Formula & Space group & Method & E$_{VBM}$ − E$_{VBM}$(opposite spin) [eV] & E$_{CBM}$(opposite spin) − E$_{CBM}$ [eV] \\
\hline
AgCoScF6 & P-31c & r²SCAN+U & 0.06 & 0.12 \\
C18H20CoN4O6 & P-1 & r²SCAN+rVV10 & 0.32 & 0.86 \\
Ag$_3$F$_6$Ru & P2$_1$/c & DFT-r2SCAN & 0.34 & 0.03 \\